{"formula": "RuW6C7", "sg": "R3m", "xc": "DFT (r2SCAN)", "remark": "the crystal is unstable", "energy given off on taking up solid Ni [eV per Ni atom]": 0.10}